crystal & symmetry & method & unit cell volume (Z = 1) [Å³] & volume per atom [Å³] \\
\hline
Ni$_2$In$_3$ intermetallic & P-3m1 & LDA & 83.94 & 16.79 \\